Compound & Symmetry & System & Method & Remark & Result & observed \\
\hline
monoclinic NbPuBa₂O₆ & C2/m, #12 & - & r2SCAN & - & energy above the convex hull 0.0 meV per atom; E_coh 6.33 eV per atom; ρ 7.49 g cm⁻³; formation energy with SOC -3.244 eV per atom & - \\
orthorhombic-I hafnium(IV) oxide & - & O interstitial (Oᵢ), in the growth that favours it most & r2SCAN with HSE06 band edges & - & E_f(q = +2, EF = E_VBM) 1.35 eV; E_f(q = +1, EF = E_VBM) 2.05 eV; E_f(q = 0, EF = E_VBM) 3.00 eV; E_f(q = -1, EF = E_VBM) 5.76 eV; E_f(q = -2, EF = E_VBM) 7.83 eV & - \\
orthorhombic InZrPt₂ & Pmmn, #59 & - & r2SCAN & - & plasma energy ħω_p 4.07 eV; rms band velocity at the Fermi level 4.51 ×10⁵ m/s; ρλ 14.4 ×10⁻¹⁶ Ω m²; minimum plasma frequency 3.22 eV; largest principal value of ωp 4.59 eV; ρ0λ along the best axis 12.1 ×10⁻¹⁶ Ω m² & - \\
zircon-type hafnium(IV) silicate & - & Y–vacancy complex (Y_Hf–V_O) & HSE06 & - & metastable (+1/0) level relative to the valence band maximum 3.89 eV; metastable (+1/0) level's depth below the conduction band minimum 3.35 eV; metastable (0/−1) level relative to the valence band maximum 3.42 eV; metastable (0/−1) level's depth below the conduction band minimum 3.82 eV & - \\
orthorhombic Au₂SrP₄ & Fddd, #70 & free carriers (electrons) & r2SCAN with spin–orbit coupling & The undoped crystal's own electrons and holes change the coefficient by 10 μV/K or more up to 10¹⁸ per cm³ at 300 K, up to 10²⁰ at 600 K and up to 10²⁰ at 900 K, and the second set's often at heavier doping and lower temperature too. Those values, of which some even have their sign reversed, hang on the gap, and on giving electrons and holes the same relaxation time. r2SCAN usually makes a gap too narrow. HSE06 gives these bands a gap of 0.45 eV & maximum S²σ/τ at 300 K for abs(S) ≥ 100 μV/K 16 ×10¹⁰ W/(m K² s) & - \\
tetragonal Sc₂Sr₂BaO₆ & I4/mmm, #139 & - & r2SCAN & - & energy above the convex hull 55 meV per atom; E_coh 6.12 eV per atom; ρ 4.77 g cm⁻³ & - \\
hexagonal calcium monotelluride & P6₃/mmc, #194 & at 1.5 GPa, started as NiAs type & LDA & - & mean electronic dielectric constant ε∞ 6.916; static refractive index n(0) averaged over directions 2.630; birefringence (ne − no) -0.004 & - \\
tetragonal Rh₂UGe₂ & I4/mmm, #139 & - & HSE06 & - & calculated energy gap 0.00 eV & Rh2UGe2 (phase not stated): band gap = 0 eV (a metal, no gap) \\
C20H10F8O4 & P-1 & - & HSE06 & - & calculated energy gap 3.29 eV & - \\
trigonal Al₃Ni₂ & P3̄m1, #164 & on the lattice of Rh2Al3 & PBEsol+DMFT & - & long-time d-shell moment in the paramagnet (maximum over sites) 0.025 μ_B; largest instantaneous d-electron local moment 0.968 μ_B; quasiparticle mass renormalisation 1.143 & - \\
triclinic ordered TiGe₀.₁₂₅Si₀.₈₇₅ & P1̄, #2 & - & Meep, on r2SCAN & - & 365 nm extinction ratio as a wire-grid polarizer 26.5 dB; wire-grid transmittance T at λ = 365 nm 65 % & - \\
Ca5Sb3 & P63/mcm & neutral Sb vacancy, Sb-rich & r2SCAN+rVV10 & - & unrelaxed defect formation energy 4.11 eV; total magnetic moment change ΔM 1.1 μ_B & - \\